At the r2SCAN+rVV10 level, GaAlSbAs [No. 160] shows an E_form of -0.30 eV atom⁻¹.